Calculated properties

cubic ZnO (No. 216), under biaxial strain of -1.2% in the (001) plane / PBE / frequency of the lowest Γ-point optical mode (negative values denote imaginary frequencies): 364.4 1/cm